Calculated properties

| Crystal | Space group | Theory | Result | measured |
|---|---|---|---|---|
| In2 La6 Zn1 | P-62m | DFT (r2SCAN) | E_above_hull 42 meV per atom; E_coh per atom 3.69 eV/atom; density of states at the Fermi energy 0.91 per eV per atom; bare Sommerfeld coefficient 19.26 mJ/(mol K²); density ρ 6.40 g/cm^3 | - |
| MnPdTe2 | R3m | r²SCAN+rVV10 | E_above_hull 105 meV per atom; E_coh per atom 3.59 eV/atom; density of states at the Fermi energy 0.41 per eV per atom; bare Sommerfeld coefficient 3.84 mJ/(mol K²); density ρ 6.75 g/cm^3; energy of formation including the spin-orbit interaction -0.360 eV/atom | - |
| Fe2 Pd1 Se4 | C2/m | DFT (r2SCAN) | E_above_hull 82 meV per atom; E_coh per atom 3.68 eV/atom; density of states at the Fermi energy 0.61 per eV per atom; bare Sommerfeld coefficient 10.01 mJ/(mol K²); density ρ 6.64 g/cm^3 | - |
| Cu1 Ir3 Si4 Y2 | P-4m2 | DFT (r2SCAN) | E_above_hull 68 meV per atom; E_coh per atom 6.19 eV/atom; density of states at the Fermi energy 0.44 per eV per atom; bare Sommerfeld coefficient 10.3 mJ/(mol K²); density ρ 9.36 g/cm^3; energy of formation including the spin-orbit interaction -0.966 eV/atom | - |
| Y2Zn3Ga5 | Ibam | DFT (r2SCAN) | E_above_hull 23 meV per atom; E_coh per atom 3.17 eV/atom; density of states at the Fermi energy 0.24 per eV per atom; bare Sommerfeld coefficient 5.6 mJ/(mol K²); density ρ 6.63 g/cm^3 | - |
| Se6 Ti1 U2 | C2/m | r²SCAN+rVV10 | E_above_hull 94 meV per atom; E_coh per atom 5.04 eV/atom; density of states at the Fermi energy 0.43 per eV per atom; bare Sommerfeld coefficient 9.18 mJ/(mol K²); density ρ 6.59 g/cm^3; energy of formation including the spin-orbit interaction -1.367 eV/atom | - |
| Br3 La6 P1 Si2 | C2/m | r²SCAN+rVV10 | E_above_hull 0.0 meV per atom; E_coh per atom 5.09 eV/atom; density of states at the Fermi energy 0.47 per eV per atom; bare Sommerfeld coefficient 13.3 mJ/(mol K²); density ρ 5.41 g/cm^3 | - |
| Ni4Ge3As9 | Cm | DFT (r2SCAN) | E_above_hull 53 meV per atom; E_coh per atom 3.67 eV/atom; density of states at the Fermi energy 0.26 per eV per atom; bare Sommerfeld coefficient 9.8 mJ/(mol K²); density ρ 6.57 g/cm^3 | - |
| Ag1 Bi1 | P63/mmc | r²SCAN+rVV10 | E_above_hull 115 meV per atom; E_coh per atom 2.74 eV/atom; density of states at the Fermi energy 0.42 per eV per atom; bare Sommerfeld coefficient 1.98 mJ/(mol K²); density ρ 10.46 g/cm^3; energy of formation including the spin-orbit interaction 0.125 eV/atom | - |
| La2 Sc1 Sn2 | Immm | DFT (r2SCAN) | E_above_hull 49 meV per atom; E_coh per atom 4.50 eV/atom; density of states at the Fermi energy 0.47 per eV per atom; bare Sommerfeld coefficient 5.50 mJ/(mol K²); density ρ 6.04 g/cm^3; energy of formation including the spin-orbit interaction -0.818 eV/atom | - |
| NbO2 (niobium dioxide) | C2 | DFT (r2SCAN) | E_above_hull 102 meV per atom; E_coh per atom 6.73 eV/atom; density of states at the Fermi energy 0.12 per eV per atom; bare Sommerfeld coefficient 0.84 mJ/(mol K²); density ρ 5.36 g/cm^3 | NbO2 (I41/a): density 5.9 g/cm³ (single crystal, 293 K); NbO2 (tetragonal, I41/a): cohesive energy 6.9272 eV per atom (0 K) |
| La5YMg6 | Cmmm | DFT (r2SCAN) | E_above_hull 4 meV per atom; E_coh per atom 2.96 eV/atom; density of states at the Fermi energy 1.00 per eV per atom; bare Sommerfeld coefficient 28.3 mJ/(mol K²); density ρ 4.16 g/cm^3 | - |